DFT results

lithium iodide [#164], -0.5% axial strain in the [1-100] direction | rev-vdW-DF2 | frequency of the lowest Γ-point optical mode (negative values denote imaginary frequencies) 47.85 cm⁻¹